compound, space group, system, method, remark, result
Ba2IrZnN, P4/mmm, -, PBEsol, -, softest optical mode frequency at q = 0 (negative if unstable) 26.03 cm⁻¹
Mg4N6NbTa, Cm, at 5 GPa, PBEsol, -, softest optical mode frequency at q = 0 (negative if unstable) 127.7 cm⁻¹; average high-frequency dielectric constant 6.528; mean long-wavelength refractive index 2.555
Mg3Rh2Cu, Cmmm, -, HSEsol, -, softest optical mode frequency at q = 0 (negative if unstable) 83.73 cm⁻¹
CdI2-type hafnium diselenide, -, +0.8% uniaxial strain along [1-100], rev-vdW-DF2, -, softest optical mode frequency at q = 0 (negative if unstable) 93.16 cm⁻¹
SrPb2Bi, P4/mmm, -0.8% biaxial strain in the (110) plane, vdW-DF-C09, doubtful: the differences between the cells may be largely numerical noise or rounding, softest optical mode frequency at q = 0 (negative if unstable) 47.65 cm⁻¹
AlAuS2, P2/c, +2.25% uniaxial strain along [001], HSE06, -, softest optical mode frequency at q = 0 (negative if unstable) 45.75 cm⁻¹
In5Al2P4As3, R3m, +1.6% biaxial strain in the (0001) plane, HSE06, -, softest optical mode frequency at q = 0 (negative if unstable) 31.63 cm⁻¹
AgGaSeTe, Cc, -, PBEsol, -, softest optical mode frequency at q = 0 (negative if unstable) 28.93 cm⁻¹
Cs2La2SSe3, P3m1, +0.75% biaxial strain in the (0001) plane, r2SCAN, -, softest optical mode frequency at q = 0 (negative if unstable) 31.23 cm⁻¹; average high-frequency dielectric constant 4.683; mean long-wavelength refractive index 2.164; birefringence (n_e − n_o) -0.189
AsKLiRb, P21/m, -, MACE-MPA-0 (machine-learned potential), -, softest optical mode frequency at q = 0 (negative if unstable) 50.93 cm⁻¹
GaAl4As5, I-4m2, -, r2SCAN, -, softest optical mode frequency at q = 0 (negative if unstable) 70.09 cm⁻¹; average high-frequency dielectric constant 8.771; mean long-wavelength refractive index 2.962
Cs2F5Ga, P4/mmm, -, HISS, -, softest optical mode frequency at q = 0 (negative if unstable) 50.41 cm⁻¹
AlCdInTe4, I-4, on the lattice of ZnInAlTe4, PBEsol, -, softest optical mode frequency at q = 0 (negative if unstable) 48.92 cm⁻¹
AlCo2Ta, Fm-3m, -2.25% uniaxial strain along [110], HSE06, -, softest optical mode frequency at q = 0 (negative if unstable) 194.9 cm⁻¹
B5P2As2Sb, Imm2, -, PBEsol, -, softest optical mode frequency at q = 0 (negative if unstable) 129.5 cm⁻¹; direction-averaged lattice contribution to the thermal conductivity at room temperature 140.4 W/m·K; average κ_L at room temperature (isotopically pure) 154.7 W/m·K
BaPdSnSi2, I4mm, +1.5% shear strain between [001] and [110], HSE06, -, softest optical mode frequency at q = 0 (negative if unstable) 86.77 cm⁻¹
Br2Cl2Rb2Zn, I4/mmm, -, SevenNet-l3i5 (machine-learned potential), -, softest optical mode frequency at q = 0 (negative if unstable) -54.65 cm⁻¹
CuHf2Ru, Fm-3m, -, HSE06, -, softest optical mode frequency at q = 0 (negative if unstable) 121.1 cm⁻¹
1T-TiTe2, P-3m1, +1% uniaxial strain along [1-100], LDA, -, softest optical mode frequency at q = 0 (negative if unstable) 103.3 cm⁻¹
Ba3Lu4O9, R32, +3.6% shear strain between [11-20] and [1-100], r2SCAN, -, softest optical mode frequency at q = 0 (negative if unstable) 24.47 cm⁻¹; average high-frequency dielectric constant 4.027; mean long-wavelength refractive index 2.007
CuHfIr, Cmcm, -1.5% biaxial strain in the (010) plane, PBEsol, -, softest optical mode frequency at q = 0 (negative if unstable) 84.89 cm⁻¹
AlAsGa4P4, I-4m2, -, PBEsol, -, softest optical mode frequency at q = 0 (negative if unstable) 69.10 cm⁻¹
wolframite-type nickel molybdate, P2/c, "+2.4% uniaxial strain along [100], other dimensions held", r2SCAN, not the ground state, softest optical mode frequency at q = 0 (negative if unstable) 99.66 cm⁻¹
CuPd6Pt, Fm-3m, -, EAM (force field), -, softest optical mode frequency at q = 0 (negative if unstable) 78.44 cm⁻¹